Simulation summary

- fergusonite lutetium niobate in C2/c, Ge(Nb) center, sublattice concentration 1/4: revPBE0 calculated widest gap near the Fermi level 4.635 eV, calculated gap between filled and empty levels 0.109 eV, net spin moment of the cell 1 μB, largest spin moment on one atom 0.270 μB
- CrPTe in P213: r²SCAN and PBEsol+U largest longitudinal e 0.04 C/m², largest longitudinal d 0.3 pC/N, largest shear d 0.6 pC/N, size of hydrostatic d 0.0 pC/N, largest longitudinal g 1.9 mV m/N, largest thickness coupling k2 0.0 %
- Fe5P4O16 in P-1: r²SCAN+U (remark: the magnetic order is undecided) net moment 0.2 μB/atom
- Ir2Ca2O7 in Fd-3m: DFT (r2SCAN) net moment 0.1 μB/atom
- BeHg2Zn2Te5 in R3m: PET-OMat-S (machine-learned potential) lowest optical phonon at the zone centre (negative if imaginary) 18.05 cm⁻¹
- SnLa2S5 in Pbam: HSE06 + spin-orbit coupling undoped conductivity over relaxation time (a, 300 K) 1.3e-05 ×10¹⁸ per Ω m s, undoped conductivity over relaxation time (a, 600 K) 0.011 ×10¹⁸ per Ω m s, undoped conductivity over relaxation time (a, 900 K) 0.13 ×10¹⁸ per Ω m s, undoped conductivity over relaxation time (b, 300 K) 1.3e-05 ×10¹⁸ per Ω m s, undoped conductivity over relaxation time (b, 600 K) 0.012 ×10¹⁸ per Ω m s, undoped conductivity over relaxation time (b, 900 K) 0.15 ×10¹⁸ per Ω m s
- CoPd2Ni4 in R3m: optPBE-vdW net moment 0.7 μB/atom
- MgZn4Ga5 in C2/m: DFT (r2SCAN) mean Bader charge (Mg) 1.49 e, mean Bader charge (Zn) -0.13 e, mean Bader charge (Ga) -0.19 e
- W3NbSe5Te3 in P3m1, under uniaxial strain of -3% in the [0001] direction: DFT (LDA) density of states within about 0.4 eV of the Fermi level 0.260 states/eV per atom
- FeCu4ZnAl2 in P4/mmm: DFT (r2SCAN) permittivity at 633 nm (ε1) -2.5, permittivity at 633 nm (ε2) 13
- Ca4SiN4 in P21/c, N(i) center: r²SCAN with HSE06 band edges (remark: further charges may be stable) zero phonon line (electron capture at charge 0) 0.98 eV, relaxation energy (electron capture at charge 0) 0.67 eV, mean phonon energy (electron capture at charge 0) 74 meV, lower bound on the Huang Rhys factor (electron capture at charge 0) 9.1, classical barrier to nonradiative capture (electron capture at charge 0) 0.03 eV
- NaHoS2 in R-3m: DFT (r2SCAN) hole mass (in the ab plane) 0.74 m_e, hole mass (along c) 3.0 m_e
- C6H4ClN3 in Fdd2: HSE06+D3(BJ) energy of formation 0.2 eV/atom
- V3LiO3F7 in P1: r²SCAN+U (remark: the magnetic order is undecided) net moment 0.0 μB/atom
- SnSc2MgO6 in R3: DFT (r2SCAN) mean electron mass 0.61 m_e
- Li8GdO6 in R-3: DFT (r2SCAN) magnetisation 0.49 T, spin polarisation at Fermi level 100 %